{"formula": "ordered Ge0.5Si0.5C", "sg": "P-4m2", "case": "at a pressure of 5 GPa", "xc": "PBEsol on HSE06 bands + SOC", "electron mobility parallel to c at 300 K [cm2/V·s]": 2325}